Simulation summary

Q: What does HSEsol give for rock-salt RbH [Fm-3m]?
A: The formation energy is -0.21 eV/atom.
In the lab, it shows a formation enthalpy of -52.3 kJ/mol (single crystal, 298 K).

Q: What does r2SCAN+U give for LiPbNpBr6 [P-31c]?
A: The formation energy is -1.59 eV/atom.

Q: What does DFT (r2SCAN) give for La2Ni3Ga4Al [P-4m2]?
A: The formation energy is -0.59 eV/atom.

Task: estimate the optPBE-vdW result for SrCuPtSn2 [I-4m2].
Answer: formation energy -0.51 eV/atom

Q: What does r2SCAN+rVV10 give for Cu4SnTe4 [P-1]?
A: The formation energy is -0.10 eV/atom.

Task: estimate the DFT (r2SCAN) result for YBi3V4O16 [C222].
Answer: formation energy -2.41 eV/atom

Task: estimate the PET-OMAD-S (machine-learned potential) result for Pb2Hg2SeTe3 [P-4m2].
Answer: formation energy -0.11 eV/atom

Q: What does MS-B86bl give for V2MoCu [P4/mmm] (remark: doubtful: it includes the strain energy of another functional's geometry)?
A: The formation energy is 0.04 eV/atom.

Q: What does hybrid DFT (HSE06) give for NiAg3 [P63/mmc] (remark: doubtful: it includes the strain energy of another functional's geometry)?
A: The formation energy is 0.23 eV/atom.

Q: What does r2SCAN+rVV10 give for La2Y4Sb3N2 [I4/mmm]?
A: The formation energy is -1.48 eV/atom.

Task: estimate the r2SCAN+rVV10 result for Hg2Al [P63mc].
Answer: formation energy 0.16 eV/atom

Task: estimate the PET-MAD-S 1.6 (machine-learned potential) result for Pd5Cu3 [I4mm].
Answer: formation energy -0.08 eV/atom

Q: What does DFT (r2SCAN) give for La2AuGa10 [I4/mmm]?
A: The formation energy is -0.51 eV/atom.

Q: What does WC give for RuFe2ZnC [P4/mmm]?
A: The formation energy is 0.02 eV/atom.

Task: estimate the DFT (r2SCAN) result for Au2Cu2SnBi [I4mm].
Answer: formation energy 0.00 eV/atom

Task: estimate the DFT (r2SCAN) result for USbN [P4/nmm].
Answer: formation energy -1.18 eV/atom

Task: estimate the DFT (PBEsol) result for AuIn2 [R-3m].
Answer: formation energy -0.06 eV/atom
Measurements on AuIn2 (Fm-3m) find a formation enthalpy of -18 kcal/mol (298.15 K).

Q: What does MACE-MPA-0 (machine-learned potential) give for TlRbLi2TeSe [Pmm2] (3 + 3 superlattice)?
A: The formation energy is -0.95 eV/atom.

Q: What does DFT (r2SCAN) give for Cs2SeS [Imm2]?
A: The formation energy is -1.12 eV/atom.

Q: What does r2SCAN+rVV10 give for KPdPSe4 [I4/mcm]?
A: The formation energy is -0.58 eV/atom.

Q: What does DFT-LDA give for elpasolite Cs2AgSbCl6?
A: The formation energy is -1.48 eV/atom.

Q: What does r2SCAN+rVV10, corrected for spin-orbit coupling give for Al2W3O12 [Pbcn]?
A: The formation energy is -2.59 eV/atom.

Q: What does r2SCAN+U give for Tm2CuFeO6 [P21/c]?
A: The formation energy is -2.64 eV/atom.

Q: What does DFT (r2SCAN) give for KPa2ZrP4 [R-3m]?
A: The formation energy is -1.28 eV/atom.